First-principles data

Q: What does r²SCAN give for hexagonal FePdP (P-62m, No. 189)?
A: The net moment is 0.00 μB per atom.

Q: What does r²SCAN give for orthorhombic Tl2Ni3S4 (Fmmm, No. 69)?
A: The net moment is 0.00 μB per atom.

Q: What does r²SCAN give for tetragonal CuZn2AlSe4 (I-42m, No. 121)?
A: The net moment is 0.00 μB per atom.

Task: estimate the r2SCAN+U+rVV10 result for trigonal CoTc2O8 (P-3m1, No. 164).
Answer: net moment 0.27 μB per atom

Task: estimate the GGA-PBEsol result for monoclinic V4TiO8 (C2/m, No. 12) (remark: not the ground state).
Answer: net moment 0.56 μB per atom

Q: What does r²SCAN give for hcp Li (P63/mmc)?
A: The net moment is 0.00 μB per atom.

Task: estimate the vdW-DF3-opt2 result for rhombohedral PtIrTe3 (R-3m, No. 166).
Answer: net moment 0.00 μB per atom

Q: What does LAK give for rhombohedral Fe6PbSi (R-3m, No. 166)?
A: The net moment is 2.05 μB per atom.